Calculated properties

| Compound | Symmetry | Theory | Result |
|---|---|---|---|
| PbSnSSe | P2/m | r2SCAN+rVV10 | unit cell volume (Z = 2) 212.5 Å³ |
| LaScTa2O8 | I-4 | MACE-MPA-0 (machine-learned potential) | cell volume 308.7 Å³; number of formula units Z 2 |
| Ti5B4C3 | Cmmm | r²SCAN | unit-cell volume 219.6 Å³; number of formula units Z 2; volume per atom 9.150 Å³ |
| BaMgAl3 | I-4m2 | HISS | unit cell volume (Z = 2) 249.9 Å³ |
| A15 V3Sn | - | TM | unit-cell volume 119.4 Å³; number of atoms in the cell 8 |
| AgZnGaTe3 | Cm | HSE06+D3 | cell volume 344.2 Å³; number of formula units Z 2 |
| tetragonal CsN3 | - | r²SCAN | conventional cell volume 349.4 Å³; number of atoms in the cell 16 |
| PbFe2O4 | Ama2 | r2SCAN+U | unit-cell volume 435.7 Å³; number of formula units Z 4 |
| ordered Mg0.25Zn0.75S0.25Te0.75 | R3m | r²SCAN | unit cell volume (hexagonal axes, 24 atoms) 657.7 Å³ |
| Y6SiC2I6 | C2/m | SevenNet-l3i5+D3(BJ) (machine-learned potential) | unit cell volume 830.7 Å³; number of formula units Z 2 |
| ScSn3Bi5 | P3m1 | r2SCAN+rVV10 | unit cell volume 607.1 Å³; number of formula units Z 2 |
| CoNiB2 | Pmn21 | GGA-PBEsol | cell volume 61.59 Å³; number of atoms in the cell 8 |
| Si4GeSn3 | Pmm2 | GFN1-xTB (tight binding) | cell volume 205.3 Å³; number of formula units Z 1; volume per atom 25.66 Å³ |
| Ag3In | Pmmn | GGA-PBEsol | unit cell volume 141.9 Å³; number of atoms in the cell 8 |
| TiNbS4 | R-3m | PET-OMat-S (machine-learned potential) | cell volume V (hexagonal axes, Z = 3) 306.2 Å³ |
| InYSb2N4 | Pmm2 | GGA-PBE | unit cell volume 119.9 Å³; number of formula units Z 1 |
| C2H4O2SSe | Pc | rVV10 | volume of the unit cell 231.3 Å³; number of atoms in the cell 20 |
| ordered Cd0.4Zn0.6O | I-4m2 | r²SCAN | volume of the conventional unit cell (20 atoms) 268.4 Å³; volume per atom 13.42 Å³ |
| TiMoC2 | R-3m | r²SCAN | unit cell volume (hexagonal axes, 12 atoms) 122.5 Å³; volume per atom 10.21 Å³ |
| Ba3Sc2IrO9 | P-3m1 | r²SCAN | conventional cell volume (30 atoms) 418.2 Å³; volume per atom 13.94 Å³ |
| Mg4AlSn | P4/mmm | vdW-DF2 | unit cell volume (6 atoms) 160.8 Å³ |
| CsRbLi4I6 | C2/m | MACE-MPA-0 (machine-learned potential) | unit-cell volume (Z = 2) 903.0 Å³ |
| LiLuSTe | P3m1 | rSCAN | unit cell volume 102.3 Å³; number of atoms in the cell 4 |
| Li4RhH5 | I4/m | r²SCAN | cell volume V (Z = 2) 158.6 Å³ |
| Ba3Ti2SnO9 | P4/mmm | MACE-MPA-0 (machine-learned potential) | volume of the conventional unit cell (Z = 1) 203.9 Å³ |
| Sc5Au3 | P4/mmm | MACE-MPA-0 (machine-learned potential) | unit cell volume (Z = 1) 168.9 Å³ |
| Ag2FeGeSe4 | Pmn21 | r²SCAN | unit-cell volume 396.3 Å³; number of formula units Z 2 |
| In4ScAlN6 | Cm | MACE-MPA-0 (machine-learned potential) | volume of the unit cell 355.5 Å³; number of formula units Z 2 |
| ZrPdTe4 | P-3m1 | GGA-PBEsol | conventional cell volume (6 atoms) 159.1 Å³ |
| Er8WMo7O24 | P-1 | r2SCAN+U | volume of the conventional unit cell 971.2 Å³; number of formula units Z 2 |
| CsSc18Te21 | P-62m | r2SCAN+rVV10 | unit cell volume (40 atoms) 1175 Å³ |
| NiPt3Zn4 | I4/mmm | r²SCAN | cell volume V (16 atoms) 217.4 Å³ |